First-principles data

PBE+U run on orthorhombic CoCrNaO4 [Pmmn] finished: volume of the conventional unit cell = 321.2 Å³, number of atoms in the cell = 28
HSE run on monoclinic Ge2Si [P21] finished: volume of the conventional unit cell (Z = 4) = 237.2 Å³, volume per atom = 19.76 Å³